{"compound": "Pb₂Cs₃F₇", "space_group": "I4/mmm", "method": "r2SCAN meta-GGA", "E_hull [meV per atom]": 11, "cohesive energy [eV atom⁻¹]": 3.88, "mass per unit volume [g/cc]": 5.49, "spin-orbit-corrected formation energy per atom [eV atom⁻¹]": -2.663}
{"compound": "MnMg₃S₄", "space_group": "P2/c", "method": "r2SCAN meta-GGA", "E_hull [meV per atom]": 19, "cohesive energy [eV atom⁻¹]": 4.04, "mass per unit volume [g/cc]": 3.02}
{"compound": "ZnCaRb₂As₂", "space_group": "Ibam", "method": "r2SCAN+rVV10", "E_hull [meV per atom]": 35, "cohesive energy [eV atom⁻¹]": 2.72, "mass per unit volume [g/cc]": 3.97}
{"compound": "SnBiTlBr₆", "space_group": "P4₂nm", "method": "r2SCAN+rVV10", "E_hull [meV per atom]": 73, "cohesive energy [eV atom⁻¹]": 2.71, "mass per unit volume [g/cc]": 4.95, "spin-orbit-corrected formation energy per atom [eV atom⁻¹]": -0.734}
{"compound": "C7H8O3", "space_group": "P-1", "method": "r2SCAN+rVV10", "E_hull [meV per atom]": 227, "cohesive energy [eV atom⁻¹]": 4.85, "mass per unit volume [g/cc]": 1.50}
{"compound": "C₁₃H₁₅ClMoO₃", "space_group": "P1̄", "method": "r2SCAN+rVV10", "E_hull [meV per atom]": 171, "cohesive energy [eV atom⁻¹]": 4.87, "mass per unit volume [g/cc]": 1.72}
{"compound": "CeAgNa₂Cl₈", "space_group": "P1̄", "method": "r2SCAN+rVV10", "E_hull [meV per atom]": 42, "cohesive energy [eV atom⁻¹]": 3.47, "mass per unit volume [g/cc]": 3.05}
{"compound": "BaNbF6", "space_group": "R-3m", "method": "r2SCAN meta-GGA", "E_hull [meV per atom]": 94, "cohesive energy [eV atom⁻¹]": 5.33, "mass per unit volume [g/cc]": 2.99}